formula	space group	case	theory	remark	γ_surf [J m-2]	measured
(10-14)-oriented TaSc3S7 surface	R-3	-	r²SCAN	-	0.45	-
(10-11)-oriented GaGeO3 surface	P-31m	terminated by O over Ga	r²SCAN	-	1.66	-
(100)-oriented cristobalite-type BPO4 surface	-	terminated by half a layer of O over O	r²SCAN	-	0.81	-
(010)-oriented HgCd4S4Se surface	Cm	4.2 Å thick film	HSE06	-	0.27	-
(001)-oriented PdTa2 surface	Fmmm	12.8 Å thick film	r²SCAN	-	3.48	-
(100)-oriented Os6La4O19 surface	I23	terminated by 2 O over O	r²SCAN	-	1.54	-
(011)-oriented cotunnite-type CaF2 surface	-	terminated by F over F and Ca	r²SCAN	-	0.66	CaF2 (Fm-3m): surface energy 0.45 J/m² (298 K)
zinc-blende GaN	F-43m	(331) surface	r²SCAN	may be polar	2.64	-
(210)-oriented GaAu surface	Pnma	-	r²SCAN	-	0.85	-
(210)-oriented C15 Co2Nb surface	Fd-3m	-	r²SCAN	-	2.83	-
Cu2GaCrO4	P-3m1	(01-11) surface, ending in half a plane of Cr over O	r2SCAN+U	-	1.39	-
(301)-oriented Bi2SeS2 surface	Pnma	-	r2SCAN+rVV10	-	0.38	-